DFT results

With r2SCAN+rVV10, we obtain for GeN2Br2 (space group C2/m) an energy above the ground-state hull of 62 meV/atom, a cohesion energy of 3.66 eV/atom and a ρ_calc of 3.29 g/cm³.
With mBEEF, we obtain for PbCdSn2Se4 (space group Pmmm) a formation energy per atom of -0.40 eV/atom.
With r2SCAN+U+rVV10, we obtain for NiSnF4 (space group C2) a number of electrons in occupied 2p states per F atom of 5.7 and an occupied F 2p band center relative to the valence band maximum of -4.34 eV.
With r2SCAN+rVV10 with HSE06 band edges, we obtain for the point defect N_Se in In3AsSe6 (space group P-1) (site 2i at 0.29 0.34 0.86) (remark: further charges may be stable) a free-to-bound emission linewidth at room temperature (electron capture in charge state 0) of 0.44 eV.
With r²SCAN, we obtain for the (10-12) surface of TiPtGa (space group P63/mmc) (ending in PtGa over 2 Ti) a site-projected magnetic moment of the outermost Ti atoms of 0.65 Bohr magnetons.
With r²SCAN, we obtain for Rb2Ni3Se4 (space group Fddd) an energy above the ground-state hull of 0.0 meV/atom, a cohesion energy of 3.60 eV/atom and a ρ_calc of 4.90 g/cm³.
With r²SCAN, we obtain for Sc4Mg3Ag3 (space group Amm2) a formation energy per atom of -0.14 eV/atom.
Calculations on I4/mmm MoSi2(001) on I4/m XeIF7(001) with r2SCAN+rVV10 with HSE06 band edges (remark: this method failed a lab check: a barrier's change between two metals on one substrate) yield an E_c − E_F at the interface of 1.66 eV and an E_F − E_v at the interface of 3.03 eV.
Calculations on LaCoIrSn2 (space group P4/nmm) with r²SCAN yield a resistivity × MFP, worst axis of 66.8 ×10⁻¹⁶ Ω m².
Calculations on a-Zn-Sn-O (cation ratio Zn:Sn = 64:36) with r2SCAN+rVV10 (remark: a learned potential made the glass; this method failed its lab check; its conductivities tend to be low) yield an AF thermal conductivity at room temperature of 0.815 W/m·K and a heat diffusivity at room temperature of 0.304 mm²/s.
With r²SCAN, we obtain for Ta14V (space group P4_2/mnm) a NN Ta–Ta separation of 2.63 Å and a nearest-neighbour Ta–V distance of 2.69 Å.
With r2SCANh, we obtain for beryllium nitride (space group P6_3/mmc) a total magnetic moment per atom of 0.00 μB/atom.
Calculations on ZrMoB2 (space group Amm2) with r²SCAN yield a stiffness matrix element C44 of 198 GPa, a stiffness matrix element C55 of 185 GPa and a stiffness matrix element C66 of 215 GPa.
Calculations on Al2O3 (space group R-3) with HSE yield a computed band-gap energy of 7.87 eV. As measured, Al2O3 (phase not stated) has a band gap of 8.8 eV (approximate).
With r²SCAN, we obtain for BaCd(SeO3)2 (space group Pnma) a mean Bader effective charge Q_B of Ba of 1.70 e, a mean Bader effective charge Q_B of Cd of 1.38 e, a mean Bader effective charge Q_B of Se of 1.98 e and a mean Bader effective charge Q_B of O of -1.17 e.
With r²SCAN, we obtain for Mg2OS (space group Pmmn) (+1.6% biaxial strain in the (001) plane) a longest S bond length in the first coordination shell of 2.815 Å and a perpendicular strain ε_⊥ along the (001) normal of -0.979 %.
With HSE, we obtain for the point defect Al_Ti in Ga4TiO8 (space group C2/m) (remark: further charges may be stable) a (0/1−) level relative to the valence band maximum of 0.96 eV and a (0/1−) level's depth below the conduction band minimum of 3.30 eV.
Calculations on KYHgSe3 (space group Cmcm) with r2SCAN+rVV10 yield an a-axis hole effective mass of 0.33 m0, a hole effective mass along c of 1.6 m0 and a hole effective mass along the b axis of 2.2 m0.
Calculations on BeCu2SnSe3S (space group P1) with HSE yield a formation energy per atom of -0.56 eV/atom.
With r2SCAN+rVV10, we obtain for NpBr3Cl (space group Pmma) a mean atomic volume of 33.1 Å³ per atom.
Calculations on copper aluminate spinel with r²SCAN yield a formation energy per atom of -2.51 eV/atom. As measured, CuAl2O4 (Fd-3m) has a formation enthalpy of -1823 kJ/mol (298 K).
Calculations on the point defect Cu_Si in a-LaSiO (atomic ratio La:Si:O = 18.2:18.2:63.6) (mean over sites) with HSE (remark: this method failed its lab check; a learned potential made the glass) yield an effective U for charge state -2 of 1.77 eV.
With r²SCAN, we obtain for Ba2PdCuZn6 (space group Fm-3m) an absorptive part of the interband relative permittivity at 0.5 eV of 22, an absorptive part of the interband relative permittivity at 0.75 eV of 30, an absorptive part of the interband relative permittivity at 1 eV of 11, an absorptive part of the interband relative permittivity at 1.25 eV of 11, an absorptive part of the interband relative permittivity at 1.5 eV of 13 and an absorptive part of the interband relative permittivity at 2 eV of 24.
Calculations on Rb2BeSiO4 (space group Fddd) with r²SCAN yield a r2SCAN gap without SOC of 5.14 eV.